Computed values

| crystal | symmetry | method | result |
|---|---|---|---|
| hexagonal B1 N1 | P-6m2, hexagonal | DFT-LDA | volume of the unit cell (Z = 2) 34.42 Å³ |
| orthorhombic Er3 Ru4 Si12 | Cmce, orthorhombic | r2SCAN meta-GGA | volume of the unit cell 1199 Å³; number of atoms in the cell 76 |
| monoclinic F8 Si1 Zn2 | C2/m, monoclinic | DFT (PBEsol) | volume of the unit cell 240.0 Å³; number of atoms in the cell 22 |
| Mg2CaHgO4 | R3m | PBE+D3(BJ) | volume of the unit cell (hexagonal axes, 24 atoms) 281.2 Å³; volume per atom 11.71 Å³ |
| NbPtS4 | P2/m | rVV10 | volume of the unit cell (6 atoms) 121.8 Å³ |
| monoclinic Hf3 Te2 V1 | C2/m, monoclinic | r²SCAN+rVV10 | volume of the unit cell 541.0 Å³; number of atoms in the cell 24 |
| CaSc3 | P-6m2 | r2SCAN meta-GGA | volume of the unit cell 112.0 Å³; number of formula units Z 1 |
| LaFeAs2 | Pmma | r2SCAN meta-GGA | volume of the unit cell 338.4 Å³; number of atoms in the cell 16 |
| orthorhombic Ge1 O8 Si2 Sn1 | Pmmm, orthorhombic | rigid-ion Morse (force field) | volume of the unit cell (12 atoms) 113.9 Å³ |
| HfZrAu2Al2 | P-62m | PET-OMat-S (machine-learned potential) | volume of the unit cell (18 atoms) 335.0 Å³; volume per atom 18.61 Å³ |
| monoclinic Ba1 In2 O4 | P2_1/c, monoclinic | optB86b-vdW | volume of the unit cell (Z = 8) 835.5 Å³ |
| tetragonal Ni3 Rh1 Zr8 | P422, tetragonal | DFT (PBEsol) | volume of the unit cell 216.7 Å³; number of formula units Z 1 |
| orthorhombic F6 Mg1 Ni1 Rb1 | Imma, orthorhombic | r²SCAN+U | volume of the unit cell (36 atoms) 510.1 Å³; volume per atom 14.17 Å³ |
| Ni2SnGe3 | Pn-3m | MACE-MPA-0 (machine-learned potential) | volume of the unit cell 207.3 Å³; number of formula units Z 2 |
| monoclinic Ba4 Ge1 O8 Si1 | Pm, monoclinic | HSE06 hybrid DFT | volume of the unit cell 256.4 Å³; number of atoms in the cell 14; volume per atom 18.32 Å³ |
| monoclinic Al2 Fe2 O7 Sr1 | C2/c, monoclinic | PBE+U | volume of the unit cell 695.0 Å³; number of formula units Z 4; volume per atom 14.48 Å³ |